| crystal | functional | spacing [Å] |
|---|---|---|
| Pt(111)/Nb2O5(110) | r2SCAN+rVV10 | 2.10 |